First-principles data

| Compound | Space group | Theory | Result |
|---|---|---|---|
| Sr3GdRhO6 | R-3c | DFT-r2SCAN | elongation of the Wulff polyhedron 1.85; flatness of the Wulff polyhedron 1; fraction of the Wulff shape covered by the predominant {hkl} family 50 %; average surface energy of the equilibrium crystal shape 1.14 J/m^2; E_f of a 5 nm nanoparticle -2.642 eV atom⁻¹ |
| perovskite NdRhO3 | Pnma | DFT-r2SCAN | elongation of the Wulff polyhedron 1.01; flatness of the Wulff polyhedron 1.03; average surface energy of the equilibrium crystal shape 1.70 J/m^2; E_f of a 5 nm nanoparticle -2.190 eV atom⁻¹; particle sphericity from the Wulff construction 0.94 |